Computed values

## Mg2CrO4 (C2/c)
r2SCAN+U results
rigidity modulus: 77.0 GPa
modulus of elasticity: 200 GPa
Poisson's ratio (μ): 0.30
mass density: 3.77 g/cm³
incompressibility K: 164 GPa
universal elastic anisotropy (AU): 0.78

## SrCaPt (Pnma)
DFT-r2SCAN results
rigidity modulus: 19.2 GPa
modulus of elasticity: 50.4 GPa
Poisson's ratio (μ): 0.31
mass density: 6.30 g/cm³
incompressibility K: 44.8 GPa
universal elastic anisotropy (AU): 0.37

## LuCu6O8 (Fm-3m)
DFT-r2SCAN results
rigidity modulus: 44.8 GPa
modulus of elasticity: 122 GPa
Poisson's ratio (μ): 0.36
mass density: 5.86 g/cm³
incompressibility K: 147 GPa
universal elastic anisotropy (AU): 0.06

## Sc6Cu5Ag (Cmmm)
DFT-r2SCAN results
rigidity modulus: 40.5 GPa
modulus of elasticity: 106 GPa
Poisson's ratio (μ): 0.31
mass density: 5.51 g/cm³
incompressibility K: 94.6 GPa
universal elastic anisotropy (AU): 0.30

## HgZnSnS4 (I-4)
r2SCAN+rVV10 results
rigidity modulus: 18 GPa
modulus of elasticity: 47 GPa

## TaCo4Al3 (I4/mmm)
DFT-r2SCAN results
rigidity modulus: 119 GPa
modulus of elasticity: 297 GPa

## Ta2Fe3Al (P63/mmc)
DFT-r2SCAN results
rigidity modulus: 111 GPa
modulus of elasticity: 279 GPa
Poisson's ratio (μ): 0.25
mass density: 11.3 g/cm³
incompressibility K: 188 GPa
universal elastic anisotropy (AU): 0.45

## ordered PdSb0.25As0.75 (P-6m2)
DFT-PBEsol results
rigidity modulus: 25 GPa
modulus of elasticity: 70 GPa

## Y2CuAl3 (R-3m)
DFT-r2SCAN results
rigidity modulus: 58 GPa
modulus of elasticity: 142 GPa

## VMo2Si (Ama2)
DFT-r2SCAN results
rigidity modulus: 142 GPa
modulus of elasticity: 359 GPa
Poisson's ratio (μ): 0.26
mass density: 8.07 g/cm³
incompressibility K: 249 GPa
universal elastic anisotropy (AU): 0.09

## Ta4Rh (I4/m)
DFT-r2SCAN results
rigidity modulus: 74.2 GPa
modulus of elasticity: 200 GPa
Poisson's ratio (μ): 0.35
mass density: 16.1 g/cm³
incompressibility K: 224 GPa
universal elastic anisotropy (AU): 0.04

## Hf5Al2C3 (R-3m)
DFT-r2SCAN results
rigidity modulus: 124 GPa
modulus of elasticity: 293 GPa
Poisson's ratio (μ): 0.19
mass density: 10.3 g/cm³
incompressibility K: 155 GPa
universal elastic anisotropy (AU): 0.03

## NbPdGa (I4mm)
DFT-r2SCAN results
rigidity modulus: 74.7 GPa
modulus of elasticity: 197 GPa
Poisson's ratio (μ): 0.32
mass density: 9.61 g/cm³
incompressibility K: 183 GPa
universal elastic anisotropy (AU): 0.49

## YIrGa6 (P4/mmm)
DFT-r2SCAN results
rigidity modulus: 33.1 GPa
modulus of elasticity: 89.2 GPa
Poisson's ratio (μ): 0.35
mass density: 7.98 g/cm³
incompressibility K: 98.0 GPa
universal elastic anisotropy (AU): 0.23

## antiperovskite FeCo3N
DFT-r2SCAN results
rigidity modulus: 114 GPa
modulus of elasticity: 293 GPa
Poisson's ratio (μ): 0.29
mass density: 7.98 g/cm³
incompressibility K: 235 GPa
universal elastic anisotropy (AU): 0.19

## La6Al2C (Fm-3m)
DFT-r2SCAN results
rigidity modulus: 27.9 GPa
modulus of elasticity: 67.8 GPa
Poisson's ratio (μ): 0.22
mass density: 5.63 g/cm³
incompressibility K: 39.9 GPa
universal elastic anisotropy (AU): 0.01

## Ba6Sr5Ca (Immm)
DFT-r2SCAN results
rigidity modulus: 6.8 GPa
modulus of elasticity: 16.7 GPa
Poisson's ratio (μ): 0.23
mass density: 2.97 g/cm³
incompressibility K: 10.4 GPa
universal elastic anisotropy (AU): 1.6

## Co4Al11 (P-1)
DFT-r2SCAN results
rigidity modulus: 69.2 GPa
modulus of elasticity: 178 GPa
Poisson's ratio (μ): 0.28
mass density: 4.38 g/cm³
incompressibility K: 137 GPa
universal elastic anisotropy (AU): 0.34

## C16H20NiO10 (P-1)
r2SCAN+rVV10 results
rigidity modulus: 10.8 GPa
modulus of elasticity: 28.4 GPa
Poisson's ratio (μ): 0.31
mass density: 1.81 g/cm³
incompressibility K: 18.5 GPa
universal elastic anisotropy (AU): 7.0

## Sc4As3Te (Cmmm)
r2SCAN+rVV10 results
rigidity modulus: 60 GPa
modulus of elasticity: 146 GPa

## Cr2V4O13 (P21/c)
r2SCAN+U results
rigidity modulus: 33.2 GPa
modulus of elasticity: 81.1 GPa
Poisson's ratio (μ): 0.22
mass density: 3.13 g/cm³
incompressibility K: 39.2 GPa
universal elastic anisotropy (AU): 1.7

## FeRhAs6 (C2/m)
DFT-r2SCAN results
rigidity modulus: 81.3 GPa
modulus of elasticity: 197 GPa
Poisson's ratio (μ): 0.21
mass density: 6.81 g/cm³
incompressibility K: 115 GPa
universal elastic anisotropy (AU): 0.03

## ScPt2In2 (Pmmn)
r2SCAN+rVV10 results
rigidity modulus: 38 GPa
modulus of elasticity: 105 GPa

## η-Mo3Fe3N (Fd-3m)
DFT-r2SCAN results
rigidity modulus: 114 GPa
modulus of elasticity: 294 GPa
Poisson's ratio (μ): 0.28
mass density: 8.99 g/cm³
incompressibility K: 227 GPa
universal elastic anisotropy (AU): 0.02

## Sc2Zr5O13 (R3)
DFT-PBEsol results
rigidity modulus: 95 GPa
modulus of elasticity: 248 GPa

## Zr4C3 (C2/m)
DFT-r2SCAN results
rigidity modulus: 114 GPa
modulus of elasticity: 282 GPa
Poisson's ratio (μ): 0.24
mass density: 6.38 g/cm³
incompressibility K: 181 GPa
universal elastic anisotropy (AU): 0.08

## CaGaN (P4/nmm)
DFT-r2SCAN results
rigidity modulus: 57 GPa
modulus of elasticity: 139 GPa

## CrSn2 (Fddd)
DFT-r2SCAN results
rigidity modulus: 31.5 GPa
modulus of elasticity: 79.7 GPa
Poisson's ratio (μ): 0.26
mass density: 7.43 g/cm³
incompressibility K: 55.7 GPa
universal elastic anisotropy (AU): 0.27

## SrPb (Cmcm)
DFT-r2SCAN results
rigidity modulus: 19.2 GPa
modulus of elasticity: 47.9 GPa
Poisson's ratio (μ): 0.25
mass density: 6.70 g/cm³
incompressibility K: 31.5 GPa
universal elastic anisotropy (AU): 0.54

## FeGe(BO3)2 (P-1)
r2SCAN+U results
rigidity modulus: 78.7 GPa
modulus of elasticity: 206 GPa
Poisson's ratio (μ): 0.31
mass density: 4.56 g/cm³
incompressibility K: 170 GPa
universal elastic anisotropy (AU): 2.1

## PrAl3Br12 (P3121)
r2SCAN+rVV10 results
rigidity modulus: 4.8 GPa
modulus of elasticity: 12.4 GPa
Poisson's ratio (μ): 0.29
mass density: 3.49 g/cm³
incompressibility K: 9.6 GPa
universal elastic anisotropy (AU): 0.42

## La10Ga5Br4 (I4/mcm)
r2SCAN+rVV10 results
rigidity modulus: 20.9 GPa
modulus of elasticity: 54.7 GPa
Poisson's ratio (μ): 0.31
mass density: 6.30 g/cm³
incompressibility K: 47.4 GPa
universal elastic anisotropy (AU): 0.75